DFT results

Within r2SCAN shifted to the HSE06 gap, CaZrO3 (calcium zirconium trioxide) (R-3) is found to have a refractive index in the long-wavelength limit of 1.91, an ε_inf of 3.65, an index of refraction at 589 nm of 1.94, a birefringence Δn at long wavelengths of 0.073, a birefringence (λ = 589 nm) of 0.078 and a ν_d of 44. In the lab, CaZrO3 (orthorhombic perovskite, Pnma) shows a refractive index of 2.05 (at 589 nm, least principal value).
Within r2SCAN+rVV10, AgFr2SbBr6 (Fm-3m) is found to have an average electron effective mass of 0.28 m0.
Within HSE06 with spin-orbit coupling where it matters, at 300 K, GaZn2CuTe4 (I-42m) is found to have an n-type DOS effective mass m_d* at the HSE06 level of 0.19 m0.
BiRhBa4 (C2/c) was studied in DFT-r2SCAN, where its plasma frequency equals 1.56 eV, its RMS Fermi velocity equals 2.50 ×10⁵ m/s, its product of resistivity and mean free path equals 58.5 ×10⁻¹⁶ Ω m², its minimum plasma frequency equals 1.21 eV, its maximum Drude plasma frequency equals 2.07 eV and its ρλ along the most favorable axis equals 39.9 ×10⁻¹⁶ Ω m².